Computed values

1. Pr2C2Te (C2/c): a learned potential, harmonic, on a structure that the potential relaxed and DFT didn't frequency of the softest zone-centre optic mode with a machine-learning interatomic potential (negative when imaginary) 62 cm-1, ML-potential frequency of the top Gamma-point phonon excluding the LO shift 1549 cm-1, lowest phonon frequency at cell-doubling wavevectors from a machine-learning potential (negative if imaginary) 34 cm-1, largest imaginary phonon frequency from a machine-learning potential (given as negative, 0 if none) 0 cm-1, MLIP maximum phonon frequency 1549 cm-1, first moment of the normalised phonon DOS from a machine-learned potential 283 cm-1
2. Bi2O2(BO3) (Cmc21): a learned potential, harmonic, on a structure that the potential relaxed and DFT didn't frequency of the softest zone-centre optic mode with a machine-learning interatomic potential (negative when imaginary) -144 cm-1, ML-potential frequency of the top Gamma-point phonon excluding the LO shift 1235 cm-1, lowest phonon frequency at cell-doubling wavevectors from a machine-learning potential (negative if imaginary) -102 cm-1, largest imaginary phonon frequency from a machine-learning potential (given as negative, 0 if none) -144 cm-1, MLIP maximum phonon frequency 1262 cm-1
3. YAuGa4Al2 (P4mm), element: Y: a learned potential, harmonic, on a structure that the potential relaxed and DFT didn't frequency of the softest zone-centre optic mode with a machine-learning interatomic potential (negative when imaginary) 30 cm-1, ML-potential frequency of the top Gamma-point phonon excluding the LO shift 306 cm-1, lowest phonon frequency at cell-doubling wavevectors from a machine-learning potential (negative if imaginary) -22 cm-1, largest imaginary phonon frequency from a machine-learning potential (given as negative, 0 if none) -22 cm-1, MLIP maximum phonon frequency 341 cm-1
4. In2TaO5 (indium tantalum oxide) (P-1): PET-MAD, harmonic, on a structure that the potential relaxed and DFT didn't frequency of the softest zone-centre optic mode with a machine-learning interatomic potential (negative when imaginary) 25 cm-1, ML-potential frequency of the top Gamma-point phonon excluding the LO shift 794 cm-1, lowest phonon frequency at cell-doubling wavevectors from a machine-learning potential (negative if imaginary) 11 cm-1, largest imaginary phonon frequency from a machine-learning potential (given as negative, 0 if none) 0 cm-1, MLIP maximum phonon frequency 817 cm-1, first moment of the normalised phonon DOS from a machine-learned potential 338 cm-1
5. CoGaAl2 intermetallic (Cm): PET-MAD, harmonic, on a structure that the potential relaxed and DFT didn't frequency of the softest zone-centre optic mode with a machine-learning interatomic potential (negative when imaginary) 84 cm-1, ML-potential frequency of the top Gamma-point phonon excluding the LO shift 407 cm-1, lowest phonon frequency at cell-doubling wavevectors from a machine-learning potential (negative if imaginary) 55 cm-1, largest imaginary phonon frequency from a machine-learning potential (given as negative, 0 if none) 0 cm-1, MLIP maximum phonon frequency 426 cm-1, first moment of the normalised phonon DOS from a machine-learned potential 231 cm-1
6. RuO(NO3)2 (P4bm): PET-OMat, harmonic, on a structure that the potential relaxed and DFT didn't frequency of the softest zone-centre optic mode with a machine-learning interatomic potential (negative when imaginary) 64 cm-1, ML-potential frequency of the top Gamma-point phonon excluding the LO shift 1560 cm-1, lowest phonon frequency at cell-doubling wavevectors from a machine-learning potential (negative if imaginary) 39 cm-1, largest imaginary phonon frequency from a machine-learning potential (given as negative, 0 if none) 0 cm-1, MLIP maximum phonon frequency 1569 cm-1, first moment of the normalised phonon DOS from a machine-learned potential 548 cm-1
7. BiMgBS4 (P4/nbm): a learned potential, harmonic, on a structure that the potential relaxed and DFT didn't frequency of the softest zone-centre optic mode with a machine-learning interatomic potential (negative when imaginary) 26 cm-1, ML-potential frequency of the top Gamma-point phonon excluding the LO shift 618 cm-1, lowest phonon frequency at cell-doubling wavevectors from a machine-learning potential (negative if imaginary) -29 cm-1, largest imaginary phonon frequency from a machine-learning potential (given as negative, 0 if none) -29 cm-1, MLIP maximum phonon frequency 627 cm-1